First-principles data

| Formula | Space group | Method | Result |
|---|---|---|---|
| Mg₆Si₂NF | Fm3̄m | PET-MAD-S 1.6 (machine-learned potential) | unit cell volume (Z = 4) 610.7 Å³ |
| SnSi4C3Ge2 | R3m | rev-vdW-DF2 | unit cell volume (hexagonal axes, 30 atoms) 447.8 Å³ |
| SrAl2O4 | P21 | vdW-DF-cx | unit cell volume (28 atoms) 383.9 Å³ |
| Tl₃BiSe₃ | R3m | SevenNet-l3i5 (machine-learned potential) | unit cell volume (hexagonal axes) 691.4 Å³; number of atoms in the cell 21 |
| TmPd₄In₃ | Im3̄m | GGA-PBE | conventional cell volume 298.9 Å³; number of formula units Z 2 |
| RbK₂LuBr₆ | R3 | B1WC | volume of the unit cell (hexagonal axes) 1159 Å³; number of atoms in the cell 30 |
| ThU₄O₁₀ | C2 | r²SCAN+U | unit-cell volume (30 atoms) 417.9 Å³ |
| AuInSn | F-43m | r²SCAN | unit cell volume 292.7 Å³; number of formula units Z 4; volume per atom 24.39 Å³ |
| CaFe₆Ge₆ | Immm | r²SCAN | volume of the unit cell 370.2 Å³; number of atoms in the cell 26 |
| HfSnO₄ | P2₁/c | SevenNet-0 (machine-learned potential) | cell volume V (Z = 2) 152.3 Å³ |
| Rb12Na5MoBi5Cl | Amm2 | r²SCAN+rVV10 | conventional cell volume (Z = 2) 2083 Å³ |
| V₂Cr₃Si | Cmcm | r²SCAN | unit cell volume 303.6 Å³; number of formula units Z 4 |